DFT results

compound & symmetry & functional & result \\
\hline
Ni$_{3}$Mo$_{3}$AlTi$_{5}$ & Cmm2 & EAM (force field) & cell volume V 372.1 Å³; number of formula units Z 2 \\
PbAl$_{2}$O$_{4}$ (lead aluminate) & P2$_{1}$/m & DFT-PBEsol & cell volume V 161.0 Å³; number of formula units Z 2 \\
Al$_{2}$Ca$_{2}$Te$_{5}$ & P$\bar{3}$m1 & PBEsol+D3(BJ) & cell volume V 275.3 Å³; number of atoms in the cell 9; volume per atom 30.59 Å³ \\
half-Heusler PbAuEr & - & DFT-r2SCAN & cell volume V (12 atoms) 305.9 Å³ \\
ZnLi$_{2}$GeS$_{4}$ & Fmm2 & SevenNet-l3i5+D3(BJ) (machine-learned potential) & cell volume V (Z = 4) 616.2 Å³; volume per atom 19.26 Å³ \\
Ga$_{2}$AlTl$_{3}$S$_{3}$Se$_{3}$ & Cm & PET-MAD-S 1.6+D3(BJ) (machine-learned potential) & cell volume V (Z = 2) 617.0 Å³ \\
CuRuCaSi$_{2}$ & C2 & MACE-MPA-0 (machine-learned potential) & cell volume V (30 atoms) 506.4 Å³ \\
LiNiRhTa & I$\bar{4}$m2 & DFT-HSE06 & cell volume V (Z = 2) 106.0 Å³; volume per atom 13.26 Å³ \\
CaLi$_{2}$Ge & Fm$\bar{3}$m & OFR2 & cell volume V (Z = 4) 279.6 Å³ \\
PbK$_{2}$GeO$_{4}$ & C2 & WC & cell volume V (Z = 2) 279.8 Å³ \\
LiN$_{3}$ (lithium azide) & R$\bar{3}$m & DFT-PBEsol & cell volume V (hexagonal axes) 130.2 Å³; number of formula units Z 3 \\
CoSr$_{2}$N$_{2}$ & I4/mmm & DFT-r2SCAN & cell volume V 185.4 Å³; number of atoms in the cell 10 \\
chalcopyrite MgSiAs2 & I-42d & DFT-PBEsol & cell volume V (Z = 4) 374.1 Å³ \\
Cu$_{4}$Au$_{4}$Ge & I4/mmm & DFT-HSE06 & cell volume V (Z = 2) 273.9 Å³; volume per atom 15.22 Å³ \\
Ga$_{2}$Pt$_{4}$Ru & Ibam & DFT-r2SCAN & cell volume V (Z = 4) 420.8 Å³ \\
Co5PtCu6 & P-62m & EAM (force field) & cell volume V (Z = 1) 139.3 Å³ \\
MgRb$_{2}$SiS$_{4}$ & I$\bar{4}$2m & DFT-HSE06 & cell volume V (16 atoms) 414.5 Å³ \\
Ag8Ru8O27 & Pm & DFT-r2SCAN & cell volume V (Z = 1) 512.1 Å³ \\
trigonal lithium metaniobate & - & WC & cell volume V (hexagonal axes, Z = 6) 318.7 Å³ \\
HgSe (mercury(II) selenide) & Pmmn & Stillinger-Weber (force field) & cell volume V 387.2 Å³; number of formula units Z 6; volume per atom 32.27 Å³ \\
CuTlLi$_{2}$Cl$_{4}$ & I$\bar{4}$2m & DFT-r2SCAN & cell volume V 369.6 Å³; number of formula units Z 2 \\
Ba$_{2}$OTe & P4/nmm & GAM & cell volume V (8 atoms) 274.2 Å³ \\
CsAsF$_{6}$ (caesium hexafluoroarsenate) & R$\bar{3}$m & r²SCAN+rVV10 & cell volume V (hexagonal axes, Z = 3) 401.0 Å³ \\
Fe$_{2}$Cu$_{2}$Sr$_{4}$O$_{9}$ & P4/mmm & r²SCAN+rVV10 & cell volume V (Z = 1) 220.5 Å³ \\
AuPdNiTa & F222 & DFT-r2SCAN & cell volume V 237.4 Å³; number of atoms in the cell 16 \\
Pd5AuIn2 & I4/mmm & PET-OMAD-S (machine-learned potential) & cell volume V 254.8 Å³; number of atoms in the cell 16; volume per atom 15.92 Å³ \\
RbScSe$_{2}$O$_{6}$ & P6$_{3}$mc & DFT-r2SCAN & cell volume V (20 atoms) 335.6 Å³; volume per atom 16.78 Å³ \\
BiAuBa & P6$_{3}$/mmc & DFT-PBE & cell volume V (6 atoms) 203.5 Å³ \\
Ba$_{2}$OPo & P4/nmm & DFT-r2SCAN & cell volume V 266.8 Å³; number of atoms in the cell 8; volume per atom 33.35 Å³ \\
ZnCdMg$_{2}$Se$_{4}$ & R3m & DFT-r2SCAN & cell volume V (hexagonal axes) 624.1 Å³; number of atoms in the cell 24; volume per atom 26.00 Å³ \\
Sn2Cu & I4/mcm & PET-OMat-S (machine-learned potential) & cell volume V (Z = 4) 254.3 Å³; volume per atom 21.19 Å³ \\
La$_{3}$Ga$_{5}$SiO$_{14}$ (LGS) & P3 & DFT-r2SCAN & cell volume V 294.9 Å³; number of formula units Z 1 \\